PBEsol gives Ru3Ir in #25 a unit cell volume of 53.93 Å³ and a number of formula units Z of 1.
r²SCAN+U predicts that cobalt hydroxyarsenate in #58 has a unit cell volume (Z = 4) of 433.4 Å³.